First-principles data

compound & space group & system & method & density of states within about 0.4 eV of the Fermi energy [states/eV per atom] \\
\hline
HfTe3 & P21/m & - & r2SCAN+D3(BJ)-ATM & 0.292 \\
Yb$_2$CN$_2$O$_2$ & P$\bar{3}$m1 & S$_\text{N}$ defect, 1 in 8 & HSE06 & 0.760 \\